Formula  Space group  Functional  Bulk modulus [GPa]
La2Ni4GeAs3  P-4m2  r²SCAN  124
Co8Rh3  C2/m  SevenNet-0 (machine-learned potential)  204
CdZn2S3  Cmc2_1  r2SCAN+rVV10  74
Zn2SiO4-IV  -  r²SCAN  121